| compound | space group | system | theory | hole DOS effective mass (G0W0) [m_0] |
|---|---|---|---|---|
| Bi2Mg6Al3SbTe6 | P31m | start: r²SCAN, carriers: holes | G0W0@r2SCAN, with spin-orbit coupling where it matters, at 300 K | 0.54 |
| Ga2 Po1 Si1 | I4̄2d | start: r²SCAN, carriers: holes | G0W0@r2SCAN, with spin-orbit coupling where it matters, at 300 K | 0.25 |